First-principles data

Crystal & Space group & Method & Result \\
\hline
orthorhombic Nb2NiSe5 (niobium nickel selenide) & Cmcm, No. 63 & r2SCAN+rVV10 & ρλ along the worst axis 934 ×10⁻¹⁶ Ω m² \\
tetragonal intermetallic W2RhIr9 & P4/mmm, No. 123 & r²SCAN & ρλ along the worst axis 17.7 ×10⁻¹⁶ Ω m² \\
rhombohedral Ti6GaN (titanium gallium nitride) & R-3, No. 148 & r²SCAN & ρλ along the worst axis 28.1 ×10⁻¹⁶ Ω m² \\
tetragonal intermetallic Ti6MoCo & I4/mmm, No. 139 & r²SCAN & ρλ along the worst axis 24.3 ×10⁻¹⁶ Ω m² \\
tetragonal SrRhGe (strontium rhodium germanide) & P4/nmm, No. 129 & r2SCAN+rVV10 & ρλ along the worst axis 23.9 ×10⁻¹⁶ Ω m² \\
SrIrGe & P63/mmc & r²SCAN & ρλ along the worst axis 35.3 ×10⁻¹⁶ Ω m² \\
orthorhombic intermetallic CaYAu2 & Amm2, No. 38 & r²SCAN & ρλ along the worst axis 27.6 ×10⁻¹⁶ Ω m² \\
TaV2W2Si10 & I4/mmm & r²SCAN & ρλ along the worst axis 65.8 ×10⁻¹⁶ Ω m² \\
orthorhombic intermetallic ZrNb14W & Cmmm, No. 65 & r²SCAN & ρλ along the worst axis 7.29 ×10⁻¹⁶ Ω m² \\
LaY2Al & P4/mmm & r²SCAN & ρλ along the worst axis 50.2 ×10⁻¹⁶ Ω m² \\
monoclinic intermetallic FePtCu & P2_1/m, No. 11 & r²SCAN & ρλ along the worst axis 12.7 ×10⁻¹⁶ Ω m²; transport spin polarisation 68 % \\
tetragonal HfPdAs (hafnium palladium arsenide) & I4/mmm, No. 139 & r²SCAN & ρλ along the worst axis 21.2 ×10⁻¹⁶ Ω m² \\